Computed values

We ran r2SCAN+U on Sr₆MnIn(BO₃)₆ [P-1, no. 2] (temperature: 300 K) and found that its frequency below which heat is carried in 100 nm grains (50%) is 60 cm-1 and its frequency below which heat is carried in 100 nm grains (90%) is 157 cm-1.
We ran r2SCAN+U on layered LiCrO₂ (temperature: 300 K) and found that its frequency below which heat is carried in 100 nm grains (50%) is 189 cm-1 and its frequency below which heat is carried in 100 nm grains (90%) is 333 cm-1.
We ran r2SCAN on CaSnB₂S₆ [R-3, no. 148] (temperature: 300 K) and found that its frequency below which heat is carried in 100 nm grains (50%) is 59 cm-1 and its frequency below which heat is carried in 100 nm grains (90%) is 174 cm-1.
When Ba₇Cr(BO₃)₆ [P-1, no. 2] (temperature: 300 K) is calculated with r2SCAN+U, the frequency below which heat is carried in 100 nm grains (50%) is 43 cm-1 and the frequency below which heat is carried in 100 nm grains (90%) is 151 cm-1.
When InSbSe₄ [P2/m, no. 10] (temperature: 600 K) is calculated with r2SCAN+rVV10, the frequency below which heat is carried in 100 nm grains (50%) is 53 cm-1 and the frequency below which heat is carried in 100 nm grains (90%) is 107 cm-1.
When CsHoSiS4 [P212121] (at 600 K) is calculated with r2SCAN+rVV10, the frequency below which heat is carried in 100 nm grains (50%) is 42 cm-1 and the frequency below which heat is carried in 100 nm grains (90%) is 166 cm-1.
When copper chromium hafnium selenide (Cu₂Cr₃HfSe₈) [R-3m, no. 166] (temperature: 600 K) is calculated with r2SCAN, the frequency below which heat is carried in 100 nm grains (50%) is 42 cm-1 and the frequency below which heat is carried in 100 nm grains (90%) is 119 cm-1.
We ran r2SCAN+rVV10 on thallium erbium telluride (TlErTe₂) [R-3m, no. 166] (temperature: 300 K) and found that its frequency below which heat is carried in 100 nm grains (50%) is 33 cm-1 and its frequency below which heat is carried in 100 nm grains (90%) is 114 cm-1.
When cerium titanium oxide (CeTi₂O₆) [C2/c, no. 15] (temperature: 300 K) is calculated with r2SCAN, the frequency below which heat is carried in 100 nm grains (50%) is 75 cm-1 and the frequency below which heat is carried in 100 nm grains (90%) is 310 cm-1.
We ran r2SCAN on silver iridium fluoride (AgIrF₅) [C2/c, no. 15] (temperature: 300 K) and found that its frequency below which heat is carried in 100 nm grains (50%) is 48 cm-1 and its frequency below which heat is carried in 100 nm grains (90%) is 399 cm-1.
When Sm₃(BO₃)S₃ [P-1, no. 2] (temperature: 300 K) is calculated with r2SCAN, the frequency below which heat is carried in 100 nm grains (50%) is 60 cm-1 and the frequency below which heat is carried in 100 nm grains (90%) is 137 cm-1.
We ran r2SCAN on Ba2MgReN4 [P21/m] (at 300 K) and found that its frequency below which heat is carried in 100 nm grains (50%) is 58 cm-1 and its frequency below which heat is carried in 100 nm grains (90%) is 145 cm-1.
We ran r2SCAN on Sr₂LuRuO₆ double perovskite (temperature: 600 K) and found that its frequency below which heat is carried in 100 nm grains (50%) is 63 cm-1 and its frequency below which heat is carried in 100 nm grains (90%) is 216 cm-1.
When indium aluminum chromium fluoride (InAlCrF₆) [C2, no. 5] (temperature: 300 K) is calculated with r2SCAN+U, the frequency below which heat is carried in 100 nm grains (50%) is 58 cm-1 and the frequency below which heat is carried in 100 nm grains (90%) is 392 cm-1.
We ran r2SCAN on PbSb2O6-type SrSb₂O₆ (temperature: 600 K) and found that its frequency below which heat is carried in 100 nm grains (50%) is 86 cm-1 and its frequency below which heat is carried in 100 nm grains (90%) is 303 cm-1.
We ran r2SCAN+U on rhombohedral La₂NiMnO₆ (temperature: 300 K) and found that its frequency below which heat is carried in 100 nm grains (50%) is 99 cm-1 and its frequency below which heat is carried in 100 nm grains (90%) is 362 cm-1.